First-principles data

## PuGa2 (P6/mmm)
PBEsol results
cell volume (Z = 1): 58.00 Å³
volume per atom: 19.33 Å³

## K2PbSn2Se4 (C2/m)
PBEsol results
cell volume (Z = 2): 543.3 Å³

## ordered PbSi0.25Ge0.75 (R3m)
r2SCAN results
cell volume (hexagonal axes): 722.2 Å³
number of atoms in the cell: 24
volume per atom: 30.09 Å³

## CdZnO2 (R-3m)
PBEsol results
cell volume (hexagonal axes): 136.1 Å³
number of formula units Z: 3

## Ta4Fe2NiPdSn4 (I-4)
r2SCAN results
cell volume (24 atoms): 433.8 Å³
volume per atom: 18.08 Å³

## Ga7Ge2 (P-31m)
r2SCAN results
cell volume: 165.1 Å³
number of formula units Z: 1

## Mg2Y2HgAu3 (I4mm)
HSE06 results
cell volume (Z = 2): 339.3 Å³

## TiVNb16 (C2/m)
GFN1-xTB (tight binding) results
cell volume: 652.1 Å³
number of formula units Z: 2

## AlNb2O6 (P42/mnm)
r2SCAN results
cell volume: 193.0 Å³
number of atoms in the cell: 18

## ordered Mg0.5Zn0.5O (P4/mmm)
PBEsol+D3 results
cell volume: 37.55 Å³
number of atoms in the cell: 4

## Ta2WMo2 (Cm)
PBE results
cell volume: 167.4 Å³
number of formula units Z: 2

## D03 TaW3
PBE results
cell volume: 265.9 Å³
number of atoms in the cell: 16